NiPtZrSi2 [F222, no. 22]; DFT-PBE; unit-cell volume 301.5 Å³; number of atoms in the cell 20
BIT [C2/m, no. 12]; PET-MAD-S 1.6 (machine-learned potential); unit-cell volume 491.3 Å³; number of atoms in the cell 38
PuK2CsI6 [R3, no. 146]; r2SCAN+rVV10; unit-cell volume (hexagonal axes, 30 atoms) 1490 Å³
W2NbCN2 [P3m1]; DFT-PBEsol; unit-cell volume 62.19 Å³; number of atoms in the cell 6; volume per atom 10.36 Å³
Ti2CTe2 [I4/mmm]; r2SCAN+rVV10; unit-cell volume (10 atoms) 225.7 Å³
aluminium nitride [F-43m, no. 216]; DFT-PBE; unit-cell volume (Z = 4) 85.36 Å³; volume per atom 10.67 Å³
IrAg2Cl2F4 [P-1, no. 2]; DFT-r2SCAN; unit-cell volume (9 atoms) 158.8 Å³
Al6Os3Ti2Hf [Imm2, no. 44]; AM05; unit-cell volume (Z = 2) 351.2 Å³
Co6Ni5 [P-1]; MACE-MPA-0 (machine-learned potential); unit-cell volume (11 atoms) 120.5 Å³
RuMoV2CN [C2, no. 5]; DFT-r2SCAN; unit-cell volume 132.7 Å³; number of atoms in the cell 12
MgSrSe2 [P4/mmm, no. 123]; MACE-MPA-0 (machine-learned potential); unit-cell volume (Z = 1) 107.4 Å³; volume per atom 26.86 Å³
MoTa2W3 [P-3m1]; DFT-r2SCAN; unit-cell volume (6 atoms) 98.52 Å³; volume per atom 16.42 Å³
YBaKB6O12 [R3, no. 146]; DFT-r2SCAN; unit-cell volume (hexagonal axes, 63 atoms) 786.9 Å³
NH4PbBr3 [Pnma]; r2SCAN+rVV10; unit-cell volume (36 atoms) 684.0 Å³; volume per atom 19.00 Å³
Cs2Zn3N2S [P6/mmm]; SevenNet-l3i5 (machine-learned potential); unit-cell volume 221.2 Å³; number of atoms in the cell 8
CeCuBi [F-43m]; DFT-PBE; unit-cell volume 308.8 Å³; number of formula units Z 4; volume per atom 25.73 Å³
MgAg2O2 [Ibam, no. 72]; DFT-r2SCAN; unit-cell volume (Z = 4) 349.2 Å³; volume per atom 17.46 Å³
CdZn4O5 [I-4]; DFT-r2SCAN; unit-cell volume 251.2 Å³; number of formula units Z 2
Au2V3 [I4/mmm, no. 139]; PET-MAD-S 1.6 (machine-learned potential); unit-cell volume (10 atoms) 149.3 Å³
GaI2Cl [P-1, no. 2]; r2SCAN+rVV10; unit-cell volume (8 atoms) 296.7 Å³
Au3PSe4 [Pmn21, no. 31]; DFT-HSE06; unit-cell volume (Z = 2) 410.8 Å³
CdHg4S5 [I-4m2]; DFT-PBE; unit-cell volume 536.8 Å³; number of atoms in the cell 20
Zn4Cd2Se3Te3 [P3m1, no. 156]; DFT-r2SCAN; unit-cell volume 331.7 Å³; number of formula units Z 1; volume per atom 27.64 Å³
MgRh2Li [Fm-3m, no. 225]; PET-OMat-S (machine-learned potential); unit-cell volume (16 atoms) 226.2 Å³; volume per atom 14.14 Å³